First-principles data

Q: What does r2SCAN give for the 4H-SiC–amorphous Ba0.6Ti0.4O1.4 interface (remark: a learned potential made the glass)?
A: The dielectric layer mass density is 4.466 g/cm^3 and the insulator ε∞ is 3.382.